With G0W0 with the Bethe-Salpeter equation (from r2SCAN), we obtain for ordered Rb0.75K0.25BF4 (Pm, no. 6) a calculated optical band gap (G0W0-BSE) of 11.70 eV, a lowest zero-momentum exciton energy E_X (G0W0/BSE) of 11.71 eV and a calculated exciton binding energy included in the optical gap of 1.80 eV.